First-principles data

CaAg$_2$SiSe$_4$ [I222]
functional: WC
remark: doubtful: it includes the strain energy of another functional's geometry
formation enthalpy: -0.66 eV atom⁻¹